First-principles data

Task: estimate the r2SCAN+D4 result for rock-salt barium oxide (Fm-3m).
Answer: unit cell volume 169.2 Å³, number of atoms in the cell 8 and volume per atom 21.15 Å³

Task: estimate the r2SCAN-L result for Mg4LaZn (P4/mmm).
Answer: unit cell volume (Z = 1) 137.7 Å³